crystal & symmetry & functional & result \\
\hline
NiTiGe & Pnma, #62 & GGA-PBE & volume of the unit cell 168.9 Å³; number of atoms in the cell 12; volume per atom 14.07 Å³ \\
SnCdSeTe & Pmm2, #25 & PBE+D3(BJ) & volume of the unit cell 112.8 Å³; number of formula units Z 1 \\
α-GaLiO$_{2}$ & - & GGA-PBEsol & volume of the unit cell (hexagonal axes, 12 atoms) 106.0 Å³; volume per atom 8.831 Å³ \\
SrNi2In3 & P6/mmm & PET-OMat-S (machine-learned potential) & volume of the unit cell (6 atoms) 129.9 Å³ \\
TiCoRuAl & F-43m & r²SCAN & volume of the unit cell 207.0 Å³; number of atoms in the cell 16; volume per atom 12.94 Å³ \\
AlInAs$_{2}$ & P3m1, #156 & SCAN & volume of the unit cell 101.4 Å³; number of formula units Z 1 \\
W$_{5}$Ta & Cmmm, #65 & r²SCAN & volume of the unit cell 194.2 Å³; number of formula units Z 2 \\
SrAg5 & P6/mmm & r2SCAN+rVV10 & volume of the unit cell 127.1 Å³; number of formula units Z 1 \\
B$_{2}$Te$_{2}$O$_{7}$ & C2, #5 & r²SCAN & volume of the unit cell (Z = 2) 265.3 Å³ \\
SnSbTe & P3m1 & r²SCAN & volume of the unit cell 197.4 Å³; number of formula units Z 2 \\
AlGa$_{3}$N$_{4}$ & P3m1, #156 & CHGNet 0.3.0 (machine-learned potential) & volume of the unit cell 182.9 Å³; number of formula units Z 2; volume per atom 11.43 Å³ \\
zincblende SiGe & - & optB86b-vdW & volume of the unit cell 172.5 Å³; number of formula units Z 4 \\
Au$_{2}$GeO$_{3}$ & P2$_{1}$2$_{1}$2$_{1}$, #19 & HSE06 & volume of the unit cell 390.2 Å³; number of formula units Z 4 \\
BaPt5Si2 & Immm & r²SCAN & volume of the unit cell 284.3 Å³; number of formula units Z 2 \\
Pb$_{2}$GeTa$_{4}$O$_{13}$ & P2$_{1}$, #4 & r²SCAN & volume of the unit cell 591.2 Å³; number of atoms in the cell 40 \\
IrSr$_{2}$LiO$_{6}$ & P1, #1 & r²SCAN & volume of the unit cell 141.7 Å³; number of formula units Z 1 \\